formula; space group; method; ħω_p,a [eV]; plasma frequency for light polarized along b [eV]; plasma frequency along the c axis [eV]; maximum plasma frequency over all directions [eV]
Sb2O3Cl3; R32, no. 155; r2SCAN+rVV10; 2.09; 2.09; 0.82; 2.09
PdNiTe; Pnma, no. 62; r2SCAN+rVV10; 3.12; 4.34; 3.12; 4.34